Formula, Space group, Method, Conventional cell volume [Å³], Number of formula units Z
BaCdSbF, No. 129, DFT-r2SCAN, 208.6, 2